| Compound | Symmetry | Theory | Result |
|---|---|---|---|
| NiPt | R-3m | AM05 | unit-cell volume (hexagonal axes, Z = 3) 77.50 Å³ |
| ScYO2 | R-3m | HISS | unit-cell volume (hexagonal axes) 186.0 Å³; number of atoms in the cell 12; volume per atom 15.50 Å³ |
| PdNi<sub>3</sub>Si<sub>4</sub> | Pm | revPBE | unit-cell volume 105.6 Å³; number of atoms in the cell 8 |
| lithium tetrahydridogallate | P2<sub>1</sub>/c | r²SCAN+rVV10 | unit-cell volume 103.6 Å³; number of formula units Z 2 |
| FrCs3Br4 | Cmmm | DFT (PBEsol) | unit-cell volume (Z = 2) 756.6 Å³; volume per atom 47.29 Å³ |
| Hf<sub>2</sub>TiNiSi<sub>4</sub> | Pm | PET-OMat-S (machine-learned potential) | unit-cell volume 127.8 Å³; number of atoms in the cell 8 |
| HfSnS4 | Cmmm | TM | unit-cell volume 270.7 Å³; number of atoms in the cell 12 |
| NaC2N3 | P21/c | DFT (r2SCAN) | unit-cell volume 894.2 Å³; number of atoms in the cell 72 |
| RbK2YV2O8 | P-3m1 | DFT (r2SCAN) | unit-cell volume 233.0 Å³; number of atoms in the cell 14 |
| RbKMg<sub>6</sub>Cd<sub>2</sub>P<sub>6</sub> | Fmm2 | DFT (PBEsol) | unit-cell volume 1515 Å³; number of formula units Z 4; volume per atom 23.68 Å³ |
| TaWMoP<sub>3</sub> | P-6 | PET-OMAD-S (machine-learned potential) | unit-cell volume 87.41 Å³; number of formula units Z 1 |
| CdGePAs | C2 | hybrid DFT (HSE06) | unit-cell volume 381.4 Å³; number of formula units Z 4 |
| PbVOF<sub>5</sub> | Pbcm | DFT (r2SCAN) | unit-cell volume (32 atoms) 445.4 Å³ |
| CsSrSb | P4/nmm | hybrid DFT (HSE06) | unit-cell volume (Z = 2) 290.7 Å³ |
| AgBiO2 | C2/m | SevenNet-0 (machine-learned potential) | unit-cell volume 304.4 Å³; number of formula units Z 4 |
| germanium(IV) sulfide-II | - | r²SCAN+rVV10 | unit-cell volume 279.6 Å³; number of formula units Z 4; volume per atom 23.30 Å³ |
| Ag<sub>2</sub>ZnGeTe<sub>4</sub> | I-42m | hybrid DFT (HSE06) | unit-cell volume 493.7 Å³; number of formula units Z 2 |
| CuAu-ordered silver indium diselenide | - | optB88-vdW | unit-cell volume (4 atoms) 116.7 Å³ |
| Sc<sub>8</sub>Sn<sub>4</sub>TeSe<sub>3</sub> | R-3m | B1WC | unit-cell volume (hexagonal axes, 48 atoms) 1085 Å³; volume per atom 22.61 Å³ |
| matlockite-type BaFCl | - | DFT (PBE) | unit-cell volume (6 atoms) 143.4 Å³ |
| Li<sub>2</sub>SbNbO<sub>6</sub> | R-3 | DFT (r2SCAN) | unit-cell volume (hexagonal axes, 30 atoms) 314.3 Å³; volume per atom 10.48 Å³ |
| AlGa<sub>3</sub>N<sub>3</sub>P | Cm | DFT (PBEsol) | unit-cell volume (Z = 2) 210.5 Å³; volume per atom 13.15 Å³ |
| ZrTi<sub>2</sub>N<sub>3</sub> | P-6m2 | DFT (PBEsol) | unit-cell volume 121.6 Å³; number of formula units Z 2 |
| NbPtNi<sub>2</sub>Si<sub>4</sub> | Pm | DFT (PBEsol) | unit-cell volume (8 atoms) 111.6 Å³; volume per atom 13.96 Å³ |
| Hg3Zn5S7Se | P3m1 | DFT-LDA | unit-cell volume 343.2 Å³; number of formula units Z 1; volume per atom 21.45 Å³ |
| HfNbRuZn | I4/mmm | hybrid DFT (HSE06) | unit-cell volume (Z = 4) 265.8 Å³ |
| HfSi<sub>3</sub>O<sub>8</sub> | Cmmm | PET-MAD-S 1.6+D3(BJ) (machine-learned potential) | unit-cell volume (Z = 2) 213.0 Å³ |
| Cd<sub>3</sub>STe<sub>2</sub> | I4/mmm | PET-OMat-S (machine-learned potential) | unit-cell volume 320.1 Å³; number of formula units Z 2; volume per atom 26.68 Å³ |
| Al<sub>2</sub>In<sub>2</sub>PAs<sub>3</sub> | Pm | DFT (r2SCAN) | unit-cell volume 198.5 Å³; number of atoms in the cell 8 |
| PdPtNi<sub>3</sub> | Pm | EAM (force field) | unit-cell volume (Z = 2) 124.4 Å³; volume per atom 12.44 Å³ |
| La<sub>2</sub>Be<sub>30</sub>Si<sub>3</sub> | P-6 | DFT (r2SCAN) | unit-cell volume 361.6 Å³; number of atoms in the cell 35 |
| La3ScN | Pm-3m | MACE-MPA-0 (machine-learned potential) | unit-cell volume 137.8 Å³; number of atoms in the cell 5 |